tetragonal Al$_{4}$Cu$_{5}$ (space group I4/mmm)
functional: PET-OMat-S (machine-learned potential)
unit cell volume (18 atoms): 238.3 Å³

InGaBi2 (space group P3m1)
functional: GGA-PBE
unit cell volume: 146.2 Å³
number of formula units Z: 1
volume per atom: 36.54 Å³

tetragonal CaHfNbO$_{6}$Pb (space group P4/nmm)
functional: GGA-PBEsol
unit cell volume: 264.8 Å³
number of atoms in the cell: 20

tetragonal indium monobismuthide (space group P4/nmm)
functional: r2SCAN+rVV10
unit cell volume: 122.0 Å³
number of formula units Z: 2
volume per atom: 30.49 Å³

tetragonal BCTa$_{4}$ (space group I422)
functional: MACE-MPA-0 (machine-learned potential)
unit cell volume (Z = 2): 160.4 Å³

Li2FeO3 (space group Cmc21)
functional: r2SCAN+U
unit cell volume: 252.5 Å³
number of atoms in the cell: 24

triclinic Ge$_{3}$Mg$_{4}$N$_{8}$Si (space group P1)
functional: GGA-PBEsol
unit cell volume (16 atoms): 183.7 Å³
volume per atom: 11.48 Å³

rhombohedral AlBiCdS (space group R3m)
functional: MACE-MPA-0+D3(BJ) (machine-learned potential)
unit cell volume (hexagonal axes): 337.8 Å³
number of atoms in the cell: 12

Heusler Co$_{2}$GaV
functional: RPBE
unit cell volume: 196.2 Å³
number of atoms in the cell: 16

tetragonal NiRu (space group P4/mmm)
functional: r²SCAN
unit cell volume (2 atoms): 24.15 Å³
volume per atom: 12.08 Å³

orthorhombic Ni$_{2}$SiSr (space group Pmmn)
functional: r2SCAN+rVV10
unit cell volume (Z = 2): 145.0 Å³
volume per atom: 18.12 Å³

EuRhB (space group I4/mmm)
functional: GGA-PBE
unit cell volume: 242.9 Å³
number of atoms in the cell: 12

β-stannous selenide (space group Cmcm)
functional: rev-vdW-DF2
unit cell volume: 214.2 Å³
number of atoms in the cell: 8
volume per atom: 26.78 Å³

tetragonal Ti$_{5}$Zn (space group P4/mmm)
functional: r²SCAN
unit cell volume: 100.3 Å³
number of formula units Z: 1

tetragonal AlC$_{2}$GaTi$_{6}$ (space group P4/mmm)
functional: PET-OMat-S (machine-learned potential)
unit cell volume (10 atoms): 145.1 Å³
volume per atom: 14.51 Å³

Ga4PN2Sb (space group P-4m2)
functional: r2SCAN-L
unit cell volume: 138.4 Å³
number of formula units Z: 1
volume per atom: 17.31 Å³

SrTiO3 (space group P4mm)
functional: SevenNet-0 (machine-learned potential)
unit cell volume (5 atoms): 61.79 Å³
volume per atom: 12.36 Å³

orthorhombic lanthanum tribromide (space group Cmcm)
functional: r2SCAN+D3(BJ)
unit cell volume: 494.2 Å³
number of formula units Z: 4

GeTe2 (space group Pbcn)
functional: MACE-MPA-0 (machine-learned potential)
unit cell volume: 365.8 Å³
number of formula units Z: 4
volume per atom: 30.49 Å³

cubic SrHfO3 (space group Pm-3m)
functional: PET-OMat-S (machine-learned potential)
unit cell volume: 70.86 Å³
number of formula units Z: 1
volume per atom: 14.17 Å³

rhombohedral Ca$_{4}$Ga$_{2}$Zn (space group R$\bar{3}$m)
functional: r²SCAN
unit cell volume (hexagonal axes, 21 atoms): 583.2 Å³
volume per atom: 27.77 Å³

orthorhombic Bi$_{6}$Cu$_{3}$IS$_{10}$ (space group Pnma)
functional: MS2
unit cell volume: 1894 Å³
number of formula units Z: 4
volume per atom: 23.67 Å³

CrNi3 (space group R-3m)
functional: MEAM (force field)
unit cell volume (hexagonal axes, 12 atoms): 134.4 Å³

Pd3P (space group Pnma)
functional: r²SCAN
unit cell volume: 234.4 Å³
number of atoms in the cell: 16
volume per atom: 14.65 Å³

L12 Ti3Al (space group Pm-3m)
functional: LDA
unit cell volume (4 atoms): 61.92 Å³

orthorhombic Al$_{2}$NbTi (space group Pmn2$_{1}$)
functional: PET-OMAD-S (machine-learned potential)
unit cell volume (Z = 2): 129.1 Å³

Ca5Mn2N6 (space group Pm)
functional: r²SCAN
unit cell volume (Z = 1): 218.1 Å³

orthorhombic Au$_{2}$In$_{4}$Sc$_{5}$ (space group Pbam)
functional: r²SCAN
unit cell volume (Z = 2): 469.3 Å³

monoclinic CrNb$_{4}$ (space group C2/m)
functional: GGA-PBEsol
unit cell volume (Z = 2): 162.6 Å³

RbLiBr<sub>2</sub> (space group Immm)
functional: r²SCAN
unit cell volume: 504.6 Å³
number of formula units Z: 4

MoReS2Te2 (space group P-6m2)
functional: PBE+D3(BJ)
unit cell volume: 118.6 Å³
number of atoms in the cell: 6
volume per atom: 19.76 Å³

monoclinic Ge$_{2}$HfO$_{8}$Zr (space group Pm)
functional: SevenNet-l3i5 (machine-learned potential)
unit cell volume: 142.1 Å³
number of formula units Z: 1
volume per atom: 11.85 Å³